DFT results

DFT-LDA run on Nb2RuAg3 (P63/mmc) finished: average DOS within approximately ±0.4 eV of the Fermi level = 1.055 states/eV per atom
DFT (PBEsol) run on CrFe2GaC (P4/mmm) finished: average DOS within approximately ±0.4 eV of the Fermi level = 0.879 states/eV per atom, spin polarization P close to the Fermi level = -12.40 %, maximum zone-centre vibrational frequency of the computational cell = 806.8 1/cm, maximum local spin moment = 1.052 Bohr magnetons
r²SCAN+SOC run on V6MoAl (Pm-3), neutral Mo vacancy, 32-atom cell finished: average DOS within approximately ±0.4 eV of the Fermi level = 1.124 states/eV per atom
DFT (r2SCAN) run on LaPt4Zn (F-43m), neutral La vacancy (V_La), 24-site supercell finished: average DOS within approximately ±0.4 eV of the Fermi level = 0.612 states/eV per atom